First-principles data

| formula | symmetry | system | method | result |
|---|---|---|---|---|
| SrAg2 | Imma | - | r2SCAN | field gradient Vzz (Sr) -0.72 ×10²¹ V/m²; field gradient's asymmetry (Sr) 0.00; quadrupole coupling size (Sr) 5.33 MHz; highest NQR line (Sr) 0.889 MHz; field gradient Vzz (Ag) 5.45 ×10²¹ V/m²; field gradient's asymmetry (Ag) 0.34 |
| Ti4Ta3NbC8 | P-1 | Si substituting for C (site 4 of 4), 1 in 16 | r²SCAN+rVV10 | density of states within about 0.4 eV of the Fermi level 0.305 states/eV per atom |